{"formula": "SrV2Sb2", "sg": "I4/mmm", "xc": "r²SCAN", "magnetic moment per formula unit [μB]": 0.00}
{"formula": "aurous iodide", "sg": "Cmcm", "xc": "r2SCAN+D4", "total magnetic moment [μB per formula unit]": 0.00}
{"formula": "ScZrCuZn", "sg": "P4mm", "xc": "PBEsol+SOC", "total magnetic moment [μB/formula unit]": 0.48}
{"formula": "PdFe2CoNi", "sg": "P4mm", "xc": "PBEsol", "remark": "another spin order may be lower", "magnetic moment [μB/formula unit]": 8.20}
{"formula": "A15 Mo3Ga", "sg": "Pm-3n", "xc": "r²SCAN", "total spin moment [μB per formula unit]": 0.00}
{"formula": "Hf2BTe", "sg": "P6_3/mmc", "xc": "r2SCAN+rVV10", "magnetic moment per formula unit [μB]": 0.00}
{"formula": "CuCdI3", "sg": "P3m1", "xc": "optB86b-vdW", "total spin moment [μB/formula unit]": 0.00}
{"formula": "LaGd5IrSe2", "sg": "Amm2", "xc": "r²SCAN", "remark": "another spin order may be lower", "magnetic moment per formula unit [μB]": 40.31}